First-principles data

Compound	Space group	Method	Remark	Result
Pt$_{3}$Te$_{2}$	R32	r²SCAN+rVV10	-	total spin moment per formula unit 0.00 μB
Rh$_{2}$Te$_{3}$	P$\bar{3}$1m	DFT-r2SCAN	the magnetic order is undecided	total spin moment per formula unit 0.1 μB
SrPd	Cmcm	r²SCAN+rVV10	-	total spin moment 0.00 μB/formula unit
HfIr$_{3}$H	R3m	DFT-r2SCAN	-	net moment per formula unit 0.00 μB
InGaAs$_{2}$	Pna2$_{1}$	DFT-r2SCAN	-	magnetic moment 0.00 μB per formula unit
TlAg$_{2}$VCl$_{6}$	P1	r²SCAN+U+rVV10	-	total magnetic moment 2.0 μB per formula unit
Ni$_{3}$Cu	P4/mmm	r²SCAN+SOC	other calculations of this phase find no net moment	total spin moment per formula unit 1.85 μB
Li6Au	Cmcm	DFT-PBEsol	-	total magnetic moment 0.00 μB/formula unit
CoCl$_{2}$·2H$_{2}$O	C2/m	r²SCAN+U+rVV10	-	magnetic moment per formula unit 0.00 μB
Hg$_{2}$O	Cmcm	DFT-PBEsol	-	magnetic moment 0.00 μB/formula unit
Ti$_{3}$Ru$_{2}$OsP$_{3}$	Cm	r²SCAN+rVV10	the magnetic order is undecided	total magnetic moment 0.00 μB/formula unit
La$_{3}$Fe$_{2}$Ge$_{4}$	C2/m	DFT-PBEsol	another spin order may be lower	total spin moment per formula unit 0.76 μB
La$_{3}$MnGa$_{3}$	C2/m	DFT-r2SCAN	-	total spin moment per formula unit 0.00 μB
V2ZrCrN4	Pmmm	TM	another spin order may be lower	total spin moment per formula unit 5.03 μB
LiPrS$_{2}$	I4$_{1}$/amd	DFT-r2SCAN	4f moments left out	total magnetization 0.00 μB per formula unit
KScS$_{2}$	R$\bar{3}$m	r²SCAN+rVV10	-	magnetic moment per formula unit 0.00 μB
hexagonal MoP	-	DFT-r2SCAN	-	total magnetization 0.00 μB per formula unit
Mg$_{6}$SbPN$_{2}$	Fm$\bar{3}$m	DFT-r2SCAN	-	magnetic moment 0.00 μB/formula unit
Ga$_{2}$SiS$_{5}$	P4$_{2}$/m	r²SCAN+rVV10	-	net moment per formula unit 0.00 μB
Hf6RePb2	P-62m	r²SCAN+rVV10	-	total spin moment per formula unit 0.00 μB
LiPbMnCl$_{6}$	P$\bar{3}$1c	r²SCAN+U	-	total magnetic moment 4.00 μB per formula unit
Fe$_{4}$Ni$_{5}$	I4/mmm	DFT-r2SCAN	-	net moment 15.46 μB/formula unit
LaV$_{2}$Al$_{20}$	Fd$\bar{3}$m	AM05	-	magnetic moment 0.00 μB/formula unit
AcPdBiTe	P4/nmm	DFT-PBE	-	total spin moment 0.00 μB/formula unit
Cu$_{3}$Nb$_{2}$O$_{8}$	P$\bar{1}$	DFT-r2SCAN	not the ground state	magnetic moment 3.00 μB per formula unit
La$_{4}$Ni$_{3}$O$_{10}$	Cmce	r²SCAN+D4	-	magnetic moment 4.00 μB per formula unit
3R-NbSe$_{2}$	-	rev-vdW-DF2	-	net magnetic moment 0.00 μB per formula unit
Ti$_{16}$Ge$_{8}$O$_{47}$Se	Pm	DFT-HSE06	-	magnetic moment 0.00 μB per formula unit
MnFeCo$_{6}$	Cmmm	BEEF-vdW	another spin order may be lower	total spin moment 12.41 μB/formula unit
VSnS$_{3}$Se	P3m1	r²SCAN+rVV10	another spin order may be lower	net moment per formula unit 1.06 μB
GaRhO$_{3}$	R3c	DFT-r2SCAN	-	total magnetic moment per formula unit 0.00 μB
Ag$_{2}$Pd$_{2}$O$_{7}$	Fd$\bar{3}$m	DFT-r2SCAN	-	magnetic moment 1.18 μB per formula unit